First-principles data

With PET-OMat-S (machine-learned potential), we obtain for gallium aluminum phosphide (Ga$_{2}$Al$_{5}$P$_{7}$) in Imm2 a conventional cell volume (28 atoms) of 584.6 Å³.

With DFT-LDA, we obtain for Ir2Si in P-62m a conventional cell volume (Z = 3) of 122.5 Å³.

With GGA-PBE, we obtain for PbSnTe3 in R3m a conventional cell volume (hexagonal axes, 15 atoms) of 502.4 Å³ and a volume per atom of 33.49 Å³.

Calculations on intermetallic CaAgIn$_{5}$ in P4/mmm with r2SCAN meta-GGA yield a conventional cell volume of 175.5 Å³, a number of atoms in the cell of 7 and a volume per atom of 25.07 Å³.

Calculations on intermetallic Ni$_{2}$In$_{3}$Sn in Fmm2 with r2SCAN meta-GGA yield a conventional cell volume of 441.6 Å³ and a number of formula units Z of 4.

Calculations on intermetallic ZrTaAl$_{2}$ in P4/mmm with PET-OMAD-S (machine-learned potential) yield a conventional cell volume (4 atoms) of 69.66 Å³.

With GGA-PBEsol, we obtain for Cd$_{5}$S$_{2}$SeTe$_{2}$ in R3m a conventional cell volume (hexagonal axes, 30 atoms) of 871.9 Å³.

Calculations on magnesium cadmium zinc selenide (MgCdZn$_{2}$Se$_{4}$) in I$\bar{4}$2m with GGA-PBEsol yield a conventional cell volume of 394.2 Å³ and a number of formula units Z of 2.